Formula  Symmetry  Method  Result
NaZnCl₃  C2/c  r2SCAN+SOC  valence-band spin splitting Δv 0.00 meV; linear-in-k valence-band spin-splitting parameter 0.00 eV Å; spin splitting of the conduction band 0.00 meV; conduction-band spin-splitting coefficient α 0.00 eV Å
CsNa₃(NO₃)₄  R32  r2SCAN+SOC  valence-band spin splitting Δv 0.00 meV; spin splitting of the conduction band 0.00 meV
SnPO₃F  P2₁/c  r2SCAN+SOC  valence-band spin splitting Δv 0.00 meV; linear-in-k valence-band spin-splitting parameter 0.00 eV Å; spin splitting of the conduction band 0.00 meV; conduction-band spin-splitting coefficient α 0.00 eV Å
C11H18Cl3N2NbO2  P-1  r2SCAN+SOC  valence-band spin splitting Δv 0.00 meV; linear-in-k valence-band spin-splitting parameter 0.00 eV Å; spin splitting of the conduction band 0.00 meV; conduction-band spin-splitting coefficient α 0.00 eV Å
C₁₂H₁₇N₃O₃  P1̄  r2SCAN+SOC  valence-band spin splitting Δv 0.00 meV; linear-in-k valence-band spin-splitting parameter 0.00 eV Å; spin splitting of the conduction band 0.00 meV; conduction-band spin-splitting coefficient α 0.00 eV Å
clinosafflorite (CoAs₂)  -  r2SCAN+SOC  valence-band spin splitting Δv 0.00 meV; linear-in-k valence-band spin-splitting parameter 0.00 eV Å; spin splitting of the conduction band 0.00 meV; conduction-band spin-splitting coefficient α 0.00 eV Å
C5H6BrNO4S  P21/c  r2SCAN+SOC  valence-band spin splitting Δv 0.00 meV; linear-in-k valence-band spin-splitting parameter 0.00 eV Å; spin splitting of the conduction band 0.00 meV; conduction-band spin-splitting coefficient α 0.00 eV Å
C12H12Cl4N2Pd  P-1  r2SCAN+SOC  valence-band spin splitting Δv 0.00 meV; linear-in-k valence-band spin-splitting parameter 0.00 eV Å; spin splitting of the conduction band 0.00 meV; conduction-band spin-splitting coefficient α 0.00 eV Å
BiF₅  C2/c  r2SCAN+SOC  valence-band spin splitting Δv 0.00 meV; linear-in-k valence-band spin-splitting parameter 0.00 eV Å; spin splitting of the conduction band 0.00 meV; conduction-band spin-splitting coefficient α 0.00 eV Å
Ca₃C₃Se  Cmmm  r2SCAN+SOC  valence-band spin splitting Δv 0.00 meV; linear-in-k valence-band spin-splitting parameter 0.00 eV Å; spin splitting of the conduction band 0.00 meV; conduction-band spin-splitting coefficient α 0.00 eV Å
SrCa(SO4)2  P-3m1  r2SCAN+SOC  valence-band spin splitting Δv 0.00 meV; linear-in-k valence-band spin-splitting parameter 0.00 eV Å; spin splitting of the conduction band 0.00 meV; conduction-band spin-splitting coefficient α 0.00 eV Å
CuTaSe₃  Pnma  r2SCAN+SOC  valence-band spin splitting Δv 0.00 meV; linear-in-k valence-band spin-splitting parameter 0.00 eV Å; spin splitting of the conduction band 0.00 meV; conduction-band spin-splitting coefficient α 0.00 eV Å